Computed values

Q: What does r²SCAN give for TlAsO4 (space group Cmcm)?
A: The conduction-band effective mass is 0.29 m0.

Q: What does mBJ give for RbAgC2 (rubidium silver carbide) (space group P42/mmc) (lattice fixed to that of CsAgC2)?
A: The conduction-band effective mass is 0.57 m0.